First-principles data

[LDA] trigonal BaIrGeO₆ in #149: net magnetic moment per f.u. = 0.00 μB
[r2SCAN+rVV10] K2CrO4 in Pnma: net magnetic moment = 0.00 μB/formula unit
[r²SCAN] Ti5ZnGa2 in I4/mcm: total spin moment per formula unit = 0.00 μB
[r2SCAN+rVV10] monoclinic CaO₂ in #15: net magnetic moment = 0.00 μB per formula unit
[r2SCAN+U] monoclinic Ba₃Mo₂O₈ in #5: total magnetic moment = 0.00 μB per formula unit
[r2SCAN+D3(BJ)] trigonal V₂Pt₂Se₅Te₃ in #156 (remark: another spin order may be lower): total magnetic moment per formula unit = 2.78 μB
[r²SCAN] MgAlGeN3 in P21: total magnetic moment = 0.00 μB/formula unit
[r²SCAN] rhombohedral SrTeO₃ in #160: net magnetic moment = 0.00 μB/formula unit
[HSE06] cubic ZnAl₂S₄ in #227: total magnetic moment per formula unit = 0.00 μB
[r²SCAN] rhombohedral Zr₄C₂S₃ in #160: net magnetic moment = 0.00 μB/formula unit
[LDA] trigonal VSnZrSe₆ in #156 (remark: another spin order may be lower): net magnetic moment = 1.11 μB per formula unit
[r²SCAN] monoclinic EuAsO₂I in #11: net magnetisation = 7.0 μB per formula unit
[PBE] hexagonal Pd₇Ga in #187: magnetic moment = 0.00 μB/formula unit
[r2SCAN+U] perovskite YCrO₃: total spin moment = 0.00 μB/formula unit
[r²SCAN] tetragonal Li₂EuAlO₄ in #121: total spin moment = 6.0 μB per formula unit
[r²SCAN] tetragonal NiPt₃ in #123: total magnetic moment = 2.02 μB/formula unit
[PBEsol] orthorhombic GdCuO₃ in #62 (remark: other calculations of this phase find no net moment): net moment per formula unit = 7.0 μB
[r²SCAN] hexagonal NaSrSb in #189: magnetic moment = 0.00 μB per formula unit
[r2SCAN+rVV10] monoclinic Rb₂SnO₂ in #14: magnetic moment = 0.00 μB/formula unit
[r²SCAN] NaLiSb2O4 in P-1: total spin moment = 0.00 μB per formula unit
[r²SCAN] orthorhombic Ba₂Co₃N₂ in #64: total magnetic moment = 0.00 μB per formula unit
[vdW-DF2] GaV4S8 in F-43m: net moment per formula unit = 5.00 μB
[TM] Fe2Pd8Pt in C2/m: magnetic moment per formula unit = 9.44 μB
[r2SCANh] Sc3Ga5O12 in Ia-3d: magnetic moment = 0.00 μB/formula unit